Calculated properties

Calculations on hexagonal Y5Si3 (space group P6_3/mcm, No. 193) with HSE06+D3 yield a unit cell volume of 374.9 Å³, a number of atoms in the cell of 16 and a volume per atom of 23.43 Å³.
With PET-OMat-S (machine-learned potential), we obtain for hexagonal Hf2NCl (space group P-6m2, No. 187) a conventional cell volume of 59.49 Å³, a number of formula units Z of 1 and a volume per atom of 14.87 Å³.
With DFT (PBEsol), we obtain for orthorhombic In4AsSb3 (space group Amm2, No. 38) a cell volume V of 527.6 Å³ and a number of formula units Z of 2.
With r2SCAN meta-GGA, we obtain for cubic CaYCd2 (space group Fm-3m, No. 225) a conventional cell volume of 425.5 Å³, a number of formula units Z of 4 and a volume per atom of 26.60 Å³.
With HISS, we obtain for orthorhombic Ca2Co4Si2GeSb (space group Amm2, No. 38) a volume of the unit cell of 316.6 Å³ and a number of formula units Z of 2.
Calculations on hexagonal CsCdP (space group P6_3/mmc, No. 194) with vdW-DF3-opt1 yield a unit cell volume (6 atoms) of 190.2 Å³.
With r2SCAN meta-GGA, we obtain for InSn4Te (space group R-3m) a cell volume V (hexagonal axes, Z = 6) of 1306 Å³.
With r2SCAN meta-GGA, we obtain for orthorhombic ScTa6Nb2 (space group Immm, No. 71) a volume of the unit cell of 333.7 Å³ and a number of atoms in the cell of 18.
Calculations on Sr2HfZrO6 (space group Fm-3m) with r²SCANh yield a unit cell volume (40 atoms) of 561.6 Å³.
With r²SCAN+rVV10+SOC, we obtain for orthorhombic NbAuLi (space group Cmme, No. 67) a unit cell volume of 199.1 Å³ and a number of formula units Z of 4.
With r2SCAN meta-GGA, we obtain for tetragonal LaNi3Al2 (space group P4/nmm, No. 129) a volume of the conventional unit cell of 205.4 Å³ and a number of formula units Z of 2.
With PET-OMat-S (machine-learned potential), we obtain for tetragonal Sc4FeRh3 (space group I4/mmm, No. 139) a unit cell volume (16 atoms) of 263.1 Å³ and a volume per atom of 16.44 Å³.
Calculations on monoclinic Y2GaGe2 (space group C2/m, No. 12) with HSE06 hybrid DFT yield a cell volume of 214.7 Å³ and a number of formula units Z of 2.
With DFT (PBEsol), we obtain for MoWRu2Ni4Si10 (space group C2) a unit cell volume of 506.8 Å³, a number of formula units Z of 2 and a volume per atom of 14.08 Å³.
With DFT (PBEsol), we obtain for cubic HfCu3 (space group Pm-3m, No. 221) a cell volume V (Z = 1) of 56.66 Å³.
Calculations on Mg3Lu (space group Pm-3m) with PBE+U yield a volume of the conventional unit cell of 98.02 Å³, a number of formula units Z of 1 and a volume per atom of 24.50 Å³.
With HSE06 hybrid DFT, we obtain for tetragonal Na2Rb2SSe (space group P4mm, No. 99) a cell volume of 200.3 Å³ and a number of formula units Z of 1.
Calculations on rhombohedral HgSnAsSb (space group R3m, No. 160) with DFT-LDA yield a conventional cell volume (hexagonal axes) of 360.2 Å³, a number of atoms in the cell of 12 and a volume per atom of 30.02 Å³.
Calculations on monoclinic Ga4PAsBiSb (space group Pm, No. 6) with PET-MAD-S 1.6 (machine-learned potential) yield a conventional cell volume (16 atoms) of 413.7 Å³ and a volume per atom of 25.85 Å³.
With r2SCAN meta-GGA, we obtain for La3PdGa3 (space group C2/m) a unit-cell volume of 724.4 Å³, a number of formula units Z of 4 and a volume per atom of 25.87 Å³.
With r²SCAN+rVV10, we obtain for monoclinic Mn3Te2Cl4 (space group P2_1/c, No. 14) a unit cell volume (18 atoms) of 443.9 Å³.
Calculations on tetragonal ZnAu2SiS4 (space group P-42c, No. 112) with r²SCAN+rVV10 yield a cell volume V (Z = 2) of 424.6 Å³.
With r2SCAN meta-GGA, we obtain for rhombohedral RbSbF6 (space group R-3, No. 148) a cell volume V (hexagonal axes) of 386.9 Å³ and a number of atoms in the cell of 24.
Calculations on monoclinic Cd3STe2 (space group C2, No. 5) with r2SCAN meta-GGA yield a unit cell volume (Z = 2) of 339.7 Å³ and a volume per atom of 28.31 Å³.